DFT results

formula; space group; system; experiment; method; surface electron affinity (EA) [eV]
(11-20)-oriented ordered Cd0.5Zn0.5Se surface; R3m; 6.2 Å film; -; r²SCAN; 3.86
(0001)-oriented corundum-type indium(III) oxide surface; -; In-terminated, with 3 O beneath, from the bulk band edges; In2O3 (Ia-3): surface electron affinity 4.5 eV; HSE06; 4.60
BaZn3(BO3)2F2; P-3; (10-10) surface, ending in ZnF (out of ZnBF) over O, B (out of ZnBF) and O, from the bulk band edges; -; r²SCAN; 3.32
(001)-oriented double perovskite Ca2ScSbO6 surface; -; terminated by 2 O, with ScSb beneath, from the bulk band edges; -; r²SCAN; 1.97